First-principles data

| Formula | Symmetry | System | Theory | Remark | Result | experiment |
|---|---|---|---|---|---|---|
| RuSb | #62 | (111) face | DFT-PBEsol | - | surface energy 1.61 J/m2 | - |
| CeB6 | Pm-3m | - | HSEsol | - | spin moment of Ce 0.99 μB | ordered moment 0.7 μB (CaB6 type, for Ce, 1.3 K) |
| PdSbAs | #198 | - | DFT (r2SCAN) | - | shear modulus 47 GPa; Young's modulus 123 GPa | - |
| SrSnV2O8 | #15 | molybdenum on the vanadium site (Mo_V) | r²SCAN with HSE06 band edges | - | transition level above valence band (+1/0) 4.05 eV; transition level below conduction band (+1/0) 0.81 eV; transition level above valence band (0/-1) 4.46 eV; transition level below conduction band (0/-1) 0.40 eV | - |
| double perovskite strontium aluminum tantalate | #225 | - | SevenNet-0 (machine-learned potential) | - | formation energy -3.10 eV/atom | - |
| Li2AgTcCl8 | #12 | - | DFT (r2SCAN) | - | formation energy -1.23 eV/atom | - |
| Sr2Au2Ge3 | P21/m | neutral Au interstitial, 28-atom cell | r²SCAN+SOC | - | density of states within about 0.4 eV of the Fermi level 0.313 states/eV per atom | - |
| C2N2S | #64 | (010) face | r²SCAN+rVV10 | - | surface energy 0.11 J/m2 | - |
| HfO2-Al2O3-MgO glass (molar ratio 65.5:21.2:13.3) | - | - | r²SCAN+rVV10 | a learned potential made the glass | density 7.110 g/cm³; Young's modulus 144.248 GPa; mean coordination of the cations 5.545; mean bond length 2.014 Å; formation energy -3.500 eV/atom | - |
| Sc3ZrO | Pm-3m | on the lattice of Y3ZrO | DFT (r2SCAN) | - | density of states within about 0.2 eV of the Fermi level 1.841 states/eV per atom | - |
| SrPd(SeO3)2 | C2/c | at 300 K | DFT (r2SCAN) | - | lattice thermal conductivity (a) 1.8 W/(m K); lattice thermal conductivity (b) 3.3 W/(m K); lattice thermal conductivity (c) 2.4 W/(m K) | - |
| Ir3S8 | #148 | - | PET-OMAD-S (machine-learned potential) | - | elastic constant C44 93.55 GPa; Poisson's ratio (Hill average) 0.196; longitudinal speed of sound in a polycrystal 5.290 km/s; transverse speed of sound in a polycrystal 3.252 km/s; elastic Debye temperature 423.0 K | - |
| YNi4CuSn2 | #166 | - | DFT (r2SCAN) | - | permittivity at 633 nm (ε1) -5.3; permittivity at 633 nm (ε2) 15 | - |
| Ti3Co2Pt | #123 | - | DFT (r2SCAN) | - | log moment slope with log volume 1.35; hydrostatic bulk modulus 174 GPa | - |
| orthorhombic YCuS2 (100) covered by hexagonal BN (0001) | - | - | r²SCAN+rVV10 with HSE06 band edges | - | valence offset (film less substrate) -0.584 eV; conduction offset (film less substrate) 2.28 eV | - |
| MnCd2Bi3S6 | #12 | - | PBEsol+DMFT | not the ground state | largest lasting moment of a d shell in the paramagnet 2.998 μB; largest instantaneous moment of a d shell 3.252 μB | - |
| Tm2Cu2In | #127 | - | DFT (r2SCAN) | - | wavelength (dip in reflectance) 490 nm; reflectance (dip in reflectance) 42 % | - |
| Rh3AgIn4 | #166 | - | DFT (r2SCAN) | - | width of hyperbolic range 0.00 eV; mean interband ε2 from 800 to 2500 nm 44 | - |
| NaLaIn2Cl6 | R3 | - | r²SCAN+rVV10 shifted to the HSE06 gap | - | refractive index at long wavelengths 1.89; electronic permittivity 3.57; refractive index at 589 nm 1.95; birefringence at long wavelengths 0.011; birefringence at 589 nm 0.009; Abbe number 20 | - |
| cubic Ca3BiN (110) covered by cubic SrF2 (110) | - | - | r²SCAN+rVV10 with HSE06 band edges | - | valence offset (film less substrate) -7.56 eV; conduction offset (film less substrate) 0.800 eV | - |
| monoclinic hafnium oxide | #14 | complex formed by scandium on the hafnium site and scandium on the hafnium site (Sc_Hf–Sc_Hf) | hybrid DFT (HSE06) | the host may rearrange around Sc_Hf–Sc_Hf(+2); the host may rearrange around Sc_Hf(+1) | binding energy (positive if they attract) (Sc_Hf(+1) + Sc_Hf(+1) → Sc_Hf–Sc_Hf(+2)) 1.36 eV | - |
| MgIrCuSn | #216 | - | DFT (r2SCAN) | - | states at Fermi level with spin-orbit coupling 0.39 per eV per atom | - |
| CuGeAs2 | #122 | - | DFT (r2SCAN) | metallic, and in good metals electrons carry most of the heat | bulk over shear modulus 3.86; longitudinal sound speed 4.28 km/s; transverse sound speed 1.88 km/s; mean sound speed 2.12 km/s; Debye temperature 228 K; minimum lattice thermal conductivity 0.58 W/(m K) | - |
| lithium orthotellurate | #148 | - | hybrid DFT (HSE06) | - | calculated least direct gap 5.24 eV; calculated band gap with spin-orbit coupling 5.05 eV; calculated least direct gap with spin-orbit coupling 5.25 eV | - |
| Ba4AgCuO6 | #63 | - | DFT (r2SCAN) | - | hole mass (along c) 1.2 m_e; hole mass (along b) 1.5 m_e; hole mass (along a) 2.1 m_e | - |
| tetragonal BaTiO3 (110) covered by rhombohedral Bi2Se3 (0001) | - | - | r²SCAN+rVV10 with HSE06 band edges | - | valence offset (film less substrate) 1.07 eV | - |
| PrMg | Pm-3m | - | DFT (r2SCAN) | - | resistivity at 300 K 59.0 μΩ cm | - |
| MnCo3Ga2 | #164 | +1.2% uniaxial strain along [1-100] | DFT-PBEsol | - | density of states within about 0.4 eV of the Fermi level 0.660 states/eV per atom; largest spin moment on one atom 2.804 μB; energy relative to the unstrained cell 0.998 meV/atom; uniaxial stress, positive in tension 2.457 GPa | - |
| Rb2Te3 | #62 | - | r²SCAN+rVV10 | - | distance to the next valence band 0.00 eV | - |
| LaMg5Ag4 | #123 | - | DFT (r2SCAN) | - | electrons per atom (filled shells, La 5d) 2.8; band centre from the Fermi level (filled shells, La 5d) -1.17 eV; electrons per atom (filled shells, La 4f) 0.1; band centre from the Fermi level (filled shells, La 4f) -0.65 eV; electrons per atom (filled shells, Ag 4d) 9.9; band centre from the Fermi level (filled shells, Ag 4d) -5.33 eV | - |
| MgNbTeO6 | #163 | - | hybrid DFT (HSE06) | - | sizes of the largest moments within atomic spheres (Nb) 0.14 μB; sizes of the largest moments within atomic spheres (Te) 0.12 μB | - |
| TaVB2 | #38 | - | DFT (r2SCAN) | metallic, and in good metals electrons carry most of the heat | bulk over shear modulus 1.26; longitudinal sound speed 7.60 km/s; transverse sound speed 4.72 km/s; mean sound speed 5.20 km/s; Debye temperature 715 K; minimum lattice thermal conductivity 2.0 W/(m K) | - |